First-principles data

When Pb5SnS5Te in P3m1 (-1% biaxial strain in the (0001) plane) is calculated with r²SCAN+rVV10, the strain normal to the (0001) plane is 1.084 %.